Calculations on ordered Hf0.5Zr0.5O2 (Cmmm) (at p = 6 GPa) with HSE06 hybrid DFT yield a computed smallest direct gap of 5.294 eV.

With r2SCAN+U and HSE06, we obtain for Co3Mg2CuO8 (R3m) a static dielectric constant of 14.

Calculations on Sn3Ni4Sr2Ge (P-4m2) with r2SCAN meta-GGA yield a resistivity times mean free path along worst axis of 33.3 ×10⁻¹⁶ Ω m².

With r2SCAN+rVV10, we obtain for C9H9N3O2 (P-1) an elastic constant (C11) of 28.1 GPa, an elastic constant (C12) of 5.9 GPa, an elastic constant (C13) of 10.1 GPa, an elastic constant (C22) of 21.1 GPa, an elastic constant (C23) of 5.1 GPa and an elastic constant (C33) of 54.4 GPa.